formula	symmetry	theory	unit cell volume [Å³]	number of formula units Z	volume per atom [Å³]
Cu3Al14S24	Cm, #8	DFT-r2SCAN	1471	2	17.94